First-principles data

r2SCAN gives intermetallic CaCuAl [Pnma] an energy above hull (E_hull) of 5 meV atom⁻¹, a cohesive energy per atom of 3.48 eV/atom, a N(EF) of 0.30 per eV per atom, a Sommerfeld constant without mass enhancement of 2.13 mJ/(mol K²) and a crystallographic density Dx of 3.67 g/cm3.
r2SCAN gives ScYN2 (scandium yttrium nitride) [P2/m] a lowest Γ-point phonon frequency excluding acoustic modes (imaginary reported as negative) of 130.1 cm⁻¹, a linear CTE α_avg (300 K) of 8.925 ×10⁻⁶ K⁻¹, a Grüneisen γ(300 K) of 1.952, an isobaric heat capacity at room temperature of 81.20 J/(mol K) and an entropy at 298.15 K of 75.76 J/(mol K).
r2SCAN+rVV10 gives amorphous Ge42Ti27Nb19Hf12 oxide (remark: a learned potential made the glass) a phonon entropy Sph (T = 300 K) of 2.27 k_B per atom and a zero-point energy (ZPE) of 75.5 meV atom⁻¹.
r2SCAN predicts that Sr2CdUO6 (strontium cadmium uranium oxide) [P21/c] has a CV at 50 K of 50 J/(mol K), a CV at 100 K of 112 J/(mol K), a CV at 200 K of 181 J/(mol K), a CV at 298 K of 211 J/(mol K), a CV at 600 K of 238 J/(mol K) and a CV at 1000 K of 245 J/(mol K).
PBEsol+DMFT predicts that TiNi4P2 (titanium nickel phosphide) [P42/mnm] has a Sommerfeld parameter γ of 22.652 mJ/(mol K²).
r2SCAN predicts that Th2PuS3 (thorium plutonium sulfide) [C2/m] has an energy above hull (E_hull) of 11 meV atom⁻¹, a cohesive energy per atom of 6.08 eV/atom, a N(EF) of 0.67 per eV per atom, a Sommerfeld constant without mass enhancement of 9.42 mJ/(mol K²), a crystallographic density Dx of 9.64 g/cm3 and a DFT+SOC formation energy of -2.056 eV/atom.
r2SCAN+U predicts that alpha-Sr2VO4 [I4/mmm] has a phonon contribution to the entropy (T = 50 K) of 9.1 J/(mol K), a phonon contribution to the entropy (T = 100 K) of 39.9 J/(mol K), a phonon contribution to the entropy (T = 200 K) of 104.3 J/(mol K), a phonon contribution to the entropy (T = 298 K) of 157.5 J/(mol K), a phonon contribution to the entropy (T = 600 K) of 266.0 J/(mol K) and a phonon contribution to the entropy (T = 1000 K) of 352.1 J/(mol K).
r2SCAN predicts that Ni3ZnSi5 (nickel zinc silicide) [C2/c] has an energy above hull (E_hull) of 0.0 meV atom⁻¹, a cohesive energy per atom of 4.67 eV/atom, a N(EF) of 0.22 per eV per atom, a Sommerfeld constant without mass enhancement of 4.68 mJ/(mol K²) and a crystallographic density Dx of 5.38 g/cm3.
r2SCAN predicts that intermetallic CoIn3 [Pnma] has an energy above hull (E_hull) of 65 meV atom⁻¹, a cohesive energy per atom of 2.93 eV/atom, a N(EF) of 0.42 per eV per atom, a Sommerfeld constant without mass enhancement of 3.92 mJ/(mol K²) and a crystallographic density Dx of 8.46 g/cm3.
r2SCAN predicts that Sr2Rh4SnGe3 (strontium rhodium tin germanide) [P-4m2] has an energy above hull (E_hull) of 76 meV atom⁻¹, a cohesive energy per atom of 4.76 eV/atom, a N(EF) of 0.46 per eV per atom, a Sommerfeld constant without mass enhancement of 10.8 mJ/(mol K²), a crystallographic density Dx of 7.87 g/cm3 and a DFT+SOC formation energy of -0.729 eV/atom.
r2SCAN gives intermetallic Co7Al [Fm-3m] an energy above hull (E_hull) of 69 meV atom⁻¹, a cohesive energy per atom of 4.65 eV/atom, a N(EF) of 0.72 per eV per atom, a Sommerfeld constant without mass enhancement of 13.60 mJ/(mol K²) and a crystallographic density Dx of 8.21 g/cm3.
r2SCAN+rVV10 gives BaSrCuGa [R3m] an energy above hull (E_hull) of 33 meV atom⁻¹, a cohesive energy per atom of 3.08 eV/atom, a N(EF) of 0.78 per eV per atom, a Sommerfeld constant without mass enhancement of 7.36 mJ/(mol K²) and a crystallographic density Dx of 4.27 g/cm3.